Calculated properties

triclinic NaPr(SeO4)2 in P-1 by r2SCAN meta-GGA → mean on site force constant (Na) 29 N/m, mean on site force constant (Pr) 198 N/m, mean on site force constant (Se) 963 N/m, mean on site force constant (O) 266 N/m
rhombohedral ordered Hf0.75Ti0.25Fe2 in R3m by DFT (PBEsol) (remark: doubtful) → elastic constant C13 117.2 GPa, elastic constant C33 319.1 GPa, elastic constant C44 78.56 GPa, largest spin moment on one atom 1.750 μB, Poisson's ratio (Hill average) 0.299, longitudinal speed of sound in a polycrystal 5.275 km/s
omega-phase Nb by r2SCAN meta-GGA → lowest optical phonon at the zone centre (negative if imaginary) -162.1 cm⁻¹
tetragonal zinc beryllium telluride (ZnBeTe2) in P4/nmm by r2SCAN+rVV10 → magnetic moment 0.00 μB/atom
hexagonal intermetallic Mg3La3IrPd2 in P-62m by PET-OMat-S (machine-learned potential) → elastic constant C44 29.88 GPa, Poisson's ratio (Hill average) 0.348, longitudinal speed of sound in a polycrystal 3.618 km/s, transverse speed of sound in a polycrystal 1.745 km/s, elastic Debye temperature 203.1 K
monoclinic intermetallic CuZn2Ga8 in C2/m by r2SCAN meta-GGA → reflectance (450 nm) 78 %, reflectance (550 nm) 76 %, reflectance (633 nm) 77 %, reflectance (650 nm) 78 %
monoclinic BaGeSiS4 in P2_1/m, substitutional potassium on the barium site (K_Ba), in the growth that favours it most by r2SCAN+rVV10 with HSE06 band edges (remark: further charges may be stable) → formation energy with Fermi level at valence band top (charge 0) 1.00 eV, formation energy with Fermi level at valence band top (charge -1) 1.73 eV
HfTa2B6 in P6/mmm by r2SCAN meta-GGA → mean Bader charge (Hf) 1.69 e, mean Bader charge (Ta) 1.51 e, mean Bader charge (B) -0.78 e
orthorhombic cesium nickel telluride (Cs2NiTe2) in Pbam, (110)-oriented surface, no spin by r2SCAN+rVV10 → surface energy 0.39 J/m2
Sn3Bi on top of HfO2 by r2SCAN with HSE06 band edges (remark: a learned potential made the glass; doubtful) → hole barrier 3.77 eV
tetragonal rubidium potassium sulfide (RbKS) in P4_2/mmc by HSE06 hybrid DFT → computed band gap 2.95 eV
monoclinic PtP2O7 in P2_1/c, conduction-band electrons by HSE06 + spin-orbit coupling → highest power factor over relaxation time (300 K) 9.6 ×10¹⁰ W/(m K² s), highest power factor over relaxation time (600 K) 27 ×10¹⁰ W/(m K² s), highest power factor over relaxation time (900 K) 40 ×10¹⁰ W/(m K² s)
trigonal BiMgAtO6 in P312 by r2SCAN meta-GGA → quadrupole coupling size (O) 9.01 MHz, highest NQR line (O) 2.62 MHz
tetragonal intermetallic TiAgZn4 in P4/mmm by r2SCAN meta-GGA → reflectance (450 nm) 59 %, reflectance (550 nm) 55 %, reflectance (633 nm) 56 %, reflectance (650 nm) 56 %
trigonal barium nickel platinum oxide (Ba2NiPtO6) in P-3m1 by r2SCAN+U → mean Bader basin volume (Ba) 23.5 Å³, mean Bader basin volume (Ni) 6.6 Å³, mean Bader basin volume (Pt) 12.9 Å³, mean Bader basin volume (O) 12.8 Å³
monoclinic Ba2Co2P2N in C2/m by r2SCAN meta-GGA → nearest neighbours (Co–N) 1.79 Å, nearest neighbours (Co–P) 2.23 Å, nearest neighbours (Ba–N) 2.84 Å